DFT results

Formula, Space group, Functional, Result
WNbMo4, P-3m1, r2SCAN+rVV10, cell volume V 95.44 Å³; number of formula units Z 1
β-cristobalite SiO2, I-42d, non-SCC DFTB (tight binding), unit cell volume (12 atoms) 168.9 Å³